We ran r2SCAN meta-GGA on the (001) W2CuYbO8 surface [P2/c, No. 13] (top layer a half layer of YbCu, then O) and found that its local magnetic moment of the topmost Yb atoms is 0.44 μB.

We ran r2SCAN+U on the (0001) BaNi3V2O10H2 surface [R-3m, No. 166] (top layer a half layer of BaO2, then H) and found that its local magnetic moment of the topmost Ni atoms is 1.67 μB.

We ran r2SCAN+U on the (110) α-MoNiO4 surface (top layer a half layer of O, then Mo) and found that its local magnetic moment of the topmost Ni atoms is 1.66 μB.

When the (110) ZnCoSr2N surface [P4/mmm, No. 123] (top layer a half layer of Sr, then CoZnN) is calculated with r2SCAN meta-GGA, the local magnetic moment of the topmost Co atoms is 1.34 μB.

We ran r2SCAN meta-GGA on the (110) CuK2F4 surface [Cmce, No. 64] (top layer F, then KF) and found that its local magnetic moment of the topmost Cu atoms is 0.75 μB.

We ran r2SCAN meta-GGA on the (100) half-Heusler PtMnSb surface (top layer a half layer of Pt, then MnSb) and found that its local magnetic moment of the topmost Mn atoms is 4.15 μB.

We ran r2SCAN meta-GGA on the (110) cubic Laves phase Co2Ta surface (top layer a half layer of Co, then TaCo) and found that its local magnetic moment of the topmost Co atoms is 1.89 μB.

When the (01-12) 9R-MnBaO3 surface (top layer a half layer of O, then Ba) is calculated with r2SCAN+U, the local magnetic moment of the topmost Mn atoms is 2.38 μB.

When the (001) surface of VAu5 [Cmmm] (ending in half a plane of Au over VAu2) is calculated with r2SCAN meta-GGA, the local magnetic moment of the topmost V atoms is 2.42 μB.

When the (101) surface of PdPt2F9 [C2] (ending in PtF2 over F) is calculated with r2SCAN meta-GGA, the local magnetic moment of the topmost Pd atoms is 0.09 μB.

When the (100) CuEuOSe surface [P4/nmm, No. 129] (top layer CuEuOSe, then CuEuOSe) is calculated with r2SCAN meta-GGA, the local magnetic moment of the topmost Eu atoms is 6.16 μB.

We ran r2SCAN meta-GGA on the (011) FeTiSi surface [Amm2, No. 38] (top layer Ti, then Si) and found that its local magnetic moment of the topmost Fe atoms is 2.51 μB.